{"compound": "2H-MoSe₂", "system": "structure from r2SCAN with the rVV10 vdW correction", "method": "G0W0 and the Wannier-Mott model, for the lowest exciton, which may be dark or indirect", "remark": "estimated for the indirect exciton, with the direct one at 1.72 eV, and with the binding by the Wannier–Mott model", "calculated optical gap [eV]": 1.24, "experimental value": "band gap 1.1 eV (2H, indirect)"}